TaRhP (space group P-62m, #189) was studied in r²SCAN, where its Ta 5d electron count per atom (filled states) equals 4.1, its centre of gravity of the occupied Ta 5d states with respect to the Fermi energy equals -3.16 eV, its Rh 4d electron count per atom (filled states) equals 8.2, its centre of gravity of the occupied Rh 4d states with respect to the Fermi energy equals -3.62 eV, its P 3p electron count per atom (filled states) equals 3.5 and its centre of gravity of the occupied P 3p states with respect to the Fermi energy equals -5.66 eV.
Within r²SCAN, BaTi2P2O (space group P4/mmm) is found to have a logarithmic volume derivative of the magnetic moment of 1.64 and an incompressibility K of 76.8 GPa.
Within r2SCAN+D3(BJ), ordered Ga0.75Al0.25P0.25As0.75 (space group Pmm2, #25) ([010] axis strained uniaxially by +1.5%) is found to have a mean high-frequency relative permittivity of 10.22 and a zero-frequency electronic refractive index (directional average) of 3.197.
Within HSE06, Hg3Ga2Se6 (space group R3, #146) is found to have a theoretical E_gap of 1.09 eV.